Computed values

We ran MS-PBEl on AlGaAsSb (P3m1) and found that its unit cell volume is 316.4 Å³ and its number of atoms in the cell is 12.
When SrPdBr6 (R-3m) is calculated with PET-MAD-S 1.6 (machine-learned potential), the unit cell volume (hexagonal axes, Z = 3) is 794.1 Å³.
We ran GGA-PBE on WZrC₂ (Pmm2) and found that its unit cell volume is 47.78 Å³, its number of atoms in the cell is 4 and its volume per atom is 11.95 Å³.
When CaLi₅F₇ (Cmcm) is calculated with r²SCAN, the unit cell volume (52 atoms) is 477.4 Å³ and the volume per atom is 9.180 Å³.
When HgCdS₂ (I-42d) is calculated with Stillinger-Weber (force field), the unit cell volume is 399.7 Å³, the number of formula units Z is 4 and the volume per atom is 24.98 Å³.
We ran HSE on Si₇P₈ (C2/m) and found that its unit cell volume (60 atoms) is 1441 Å³.
We ran PET-OMat-S (machine-learned potential) on Ge₂Sn₃ (R-3m) and found that its unit cell volume (hexagonal axes) is 951.6 Å³, its number of formula units Z is 6 and its volume per atom is 31.72 Å³.
We ran r²SCAN on AlGaAu₂ (P2₁/c) and found that its unit cell volume is 300.0 Å³, its number of formula units Z is 4 and its volume per atom is 18.75 Å³.
When PbSiC₂ (P-4m2) is calculated with DFT-LDA, the unit cell volume is 53.61 Å³ and the number of atoms in the cell is 4.
We ran Stillinger-Weber (force field) on CdZn3S3Se (R3m) and found that its unit cell volume (hexagonal axes, 24 atoms) is 524.4 Å³ and its volume per atom is 21.85 Å³.
We ran HSE on MgZnAl2GeTe3 (P21) and found that its unit cell volume (Z = 2) is 463.8 Å³.
When KDy2CuO4 (P2/m) is calculated with r2SCAN+U, the unit cell volume is 125.5 Å³, the number of formula units Z is 1 and the volume per atom is 15.69 Å³.